Calculated properties

| formula | symmetry | method | electron effective mass m* [mₑ] |
|---|---|---|---|
| C₂₀H₂₄N₄O₆ | P1̄ | r2SCAN+rVV10 | 21.00 |